* orthorhombic Ta3VSe16I2 (F222): PET-OMat-S (machine-learned potential) cell volume V 2484 Å³, number of formula units Z 4
* tetragonal silver zinc tin sulfide (Ag2ZnSnS4) (I-42m): MACE-MPA-0+D3(BJ) (machine-learned potential) cell volume V (Z = 2) 361.7 Å³
* orthorhombic Nb2Ru5Si (Pbam): r2SCAN cell volume V 228.2 Å³, number of formula units Z 2
* Ni (Fm-3m): PBE cell volume V 43.48 Å³, number of atoms in the cell 4, volume per atom 10.87 Å³
* triclinic Rb2In2(Te4O10)(TeO3)2 (P-1): revPBE+D3 cell volume V 456.3 Å³, number of formula units Z 1, volume per atom 17.55 Å³
* tetragonal LaNiIn5 (P4/mmm): r2SCAN cell volume V 166.0 Å³, number of atoms in the cell 7
* orthorhombic BiCdO2I (Cmc2_1): vdW-DF3-opt2 cell volume V 456.8 Å³, number of atoms in the cell 20, volume per atom 22.84 Å³
* monoclinic barium pentatitanate (BaTi5O11) (P2_1/c): BLYP cell volume V 858.2 Å³, number of atoms in the cell 68